Simulation summary

## Im-3m Nb(111) on Fm-3m HfO2(111)
r²SCAN+rVV10 results
remark: this method failed a lab check: work of separation
work of separation per unit area: 1.54 J/m^2

## Imm2 Cu2SnTe3(010) on Pnma SrCaSi(100)
r²SCAN+rVV10 results
remark: this method failed a lab check: work of separation
work of separation per unit area: 1.52 J/m^2